Computed values

Calculations on ordered IrGa0.2Al0.8 (space group P4/mmm, no. 123) with HSE06 yield a unit cell volume of 134.0 Å³ and a number of atoms in the cell of 10.
With r2SCAN, we obtain for CoSn2N2 (space group I4/mmm, no. 139) (remark: doubtful) a unit cell volume (10 atoms) of 151.4 Å³ and a volume per atom of 15.14 Å³.
Calculations on VNaN2 (space group I-42d, no. 122) with r2SCAN yield a unit cell volume of 215.0 Å³ and a number of formula units Z of 4.
With PBEsol, we obtain for Al3ZnCa2 (space group R-3m, no. 166) a unit cell volume (hexagonal axes, Z = 3) of 366.7 Å³.
Calculations on AuHf2 (space group I4/mmm, no. 139) with PBE yield a unit cell volume (Z = 2) of 123.2 Å³.
Calculations on Zr5Ge2As2 (space group Cmce, no. 64) with r2SCAN yield a unit cell volume of 703.1 Å³ and a number of formula units Z of 4.
Calculations on Ge3Si3N8 (space group R3, no. 146) with PBE+D3 yield a unit cell volume (hexagonal axes) of 446.3 Å³, a number of formula units Z of 3 and a volume per atom of 10.63 Å³.
With PBEsol, we obtain for GaInCdTe4 (space group I-4, no. 82) a unit cell volume (Z = 2) of 457.0 Å³.
Calculations on CaGa2Bi2 (space group P63/mmc) with MACE-MPA-0 (machine-learned potential) yield a unit cell volume (Z = 2) of 306.7 Å³.
Calculations on ordered Ge0.7Si0.3 (space group R3m, no. 160) with PBE yield a unit cell volume (hexagonal axes) of 684.3 Å³, a number of atoms in the cell of 30 and a volume per atom of 22.81 Å³.
With HSE06, we obtain for TiLi2TeO6 (space group P2/c, no. 13) a unit cell volume (Z = 2) of 209.4 Å³.
With PBEsol, we obtain for MoTa7N8 (space group P-6m2, no. 187) a unit cell volume (16 atoms) of 168.5 Å³.